YNiRh4Ga2 [P4/mmm]
functional: r²SCAN
field gradient Vzz (Rh): -0.68 ×10²¹ V/m²
field gradient's asymmetry (Rh): 0.84

film of AlInP2(100) [zincblende (110)] on CaGa2As2(11-20)
functional: r²SCAN+rVV10
work of separation: 1.04 J/m²
shortest distance across: 2.32 Å
interface dipole: 0.86 eV